DFT results

r²SCAN shifted to the HSE06 gap predicts that Ti3Sn2O10 (space group Cmm2) has a refractive index for 589 nm light polarised parallel to the a-axis of 2.27, a b-axis refractive index at 589 nm of 2.23 and a n_c(589 nm) of 2.40.